Crystal  Symmetry  Case  Method  Remark  Result
Cs4PbO3  P21  (001) surface, ending in O over Cs, from the bulk band edges  r2SCAN+rVV10  -  E_vac − E_CBM 0.2 eV
Bi₂₅GaO₃₉  #1  nitrogen incorporated on the oxygen sublattice, site 1a: 0.32 0.53 0.42  r2SCAN with HSE06 band edges  -  luminescence band width at room temperature for capture of an electron by the defect with charge 0 0.48 eV
Na3MnTi2Se6  P-1  -  r²SCAN  -  mean Bader atomic volume of sodium 9.3 Å^3; mean Bader atomic volume of manganese 12.3 Å^3; mean Bader atomic volume of titanium 10.3 Å^3; mean Bader atomic volume of selenium 33.1 Å^3
calcium fluoride (111) on a Na₄OI₂(001) substrate  -  -  r2SCAN+rVV10  -  ideal work of separation (W_sep) 0.21 J/m^2; smallest cross-interface atomic separation 2.42 Å; interfacial dipole -0.53 eV
YCoB4  Pbam  -  r²SCAN  -  V/N 10 A^3/atom
rock-salt PbTe  Fm-3m  Zn substituting for Pb, 1 in 16  HSE06  doubtful: it includes the strain energy of another functional's geometry  ΔE_sub 0.5 eV
Ni3Ti-type ZrPt₃  -  electrons  r2SCAN + spin-orbit coupling  The undoped crystal's own electrons and holes change the coefficient by 10 μV/K or more up to 10²¹ per cm³ at 300 K, up to 10²¹ at 600 K and up to 10²¹ at 900 K, and the second set's often at heavier doping and lower temperature too. Those values, of which some even have their sign reversed, hang on the overlap, and on giving electrons and holes the same relaxation time. HSE06 gives these bands no gap  maximum PF/τ at room temperature 0.14 ×10¹⁰ W/(m K² s); maximum PF/τ at 600 K 0.27 ×10¹⁰ W/(m K² s); maximum PF/τ at 900 K 0.079 ×10¹⁰ W/(m K² s)
Ac₂H₅  #141  -  r²SCAN  -  free-carrier plasma frequency 2.41 eV; √⟨v_F²⟩ 4.94 ×10⁵ m/s; interconnect figure of merit ρλ 44.4 ×10⁻¹⁶ Ω m²; plasma frequency along the direction where it is lowest 1.97 eV; ω_p,max 3.10 eV; electrical resistivity times electron mean free path (ρ·λ) for transport along the best axis 31.4 ×10⁻¹⁶ Ω m²
Nb₅O₁₂F  #51  -  r2SCAN shifted to the HSE06 gap  -  direct absorption onset at α = 1 μm⁻¹ 3.92 eV; calculated E_onset − E_g 0.83 eV; direct absorption onset at α = 10 μm⁻¹ 4.07 eV; α at 589 nm (direct transitions only) 0.00 per μm; limiting efficiency of a 0.5-micrometre-thick solar cell based on the direct absorption spectrum 0.1 %
Ag₃Sc(PO₄)₂  #12  holes  r2SCAN + spin-orbit coupling  The holes are so heavy that they may hop rather than move in bands, which the calculation assumes  absolute Seebeck coefficient S(T = 600 K) at doping level N = 1e+18 cm⁻³ 807 μV/K; absolute Seebeck coefficient S(T = 600 K) at doping level N = 1e+19 cm⁻³ 609 μV/K; absolute Seebeck coefficient S(T = 600 K) at doping level N = 1e+20 cm⁻³ 410 μV/K; absolute Seebeck coefficient S(T = 600 K) at doping level N = 1e+21 cm⁻³ 207 μV/K
Pb₇O₄(BO₃)Br₃  #15  -  r2SCAN0  -  unit-cell parameter a 16.459 Å; length of lattice vector b 8.879 Å; unit-cell parameter c 21.498 Å; lattice parameter β 98.83 degrees
amorphous Ge₀.₅Ta₀.₅O₁.₃₇N₀.₅₉/4H-SiC  -  -  r2SCAN with hybrid band edges  a learned potential made the glass  VBO (hole barrier) 1.223 eV
Rb₂Sm₂PaTe₆  #12  -  r2SCAN+rVV10  -  electron effective mass for density of states calculations 2.2 m_e; N_C (300 K) 8.2e+19 cm⁻³; energy difference from the first conduction band to the next with the same spin 0.00 eV; absolute energy difference between the majority- and minority-spin conduction band edges 0.09 eV; hole DOS effective mass 15 m_e; effective density of states at the valence band edge at room temperature 1.4e+21 cm⁻³
CaNi₂Al₃  #191  -  r²SCAN  -  V_zz at the Ni nucleus -1.57 ×10²¹ V/m²; η_Q(Ni) 0.08; unsigned quadrupole coupling constant (QCC) of Ni 6.13 MHz; highest-frequency Ni NQR line 3.07 MHz
amorphous Al₂O₃-GeO₂-Y₂O₃ (43.5 mol% Al₂O₃ and 9.2 mol% Y₂O₃, balance GeO₂)  -  -  r2SCAN+rVV10  a learned potential made the glass  ρ 3.934 g/cm3; Young's modulus of elasticity 115.200 GPa; average coordination number of the cations 4.796; mean bond length 1.891 Å; formation energy per atom (E_form) -2.777 eV per atom
CsCaGaTe₃  #63  -  r2SCAN+rVV10  -  occupation n_5p per Cs atom 6.0; cesium 5p band centre (filled states only, valence band top at zero) -8.58 eV; occupation n_4s per Ga atom 1.2; gallium 4s band centre (filled states only, valence band top at zero) -6.80 eV; occupation n_4p per Ga atom 2.0; occupation n_5s per Te atom 1.8